DFT results

Mo2S8Ti (P-3m1) by r²SCAN+D3(BJ) => unit cell volume (Z = 1) 258.6 Å³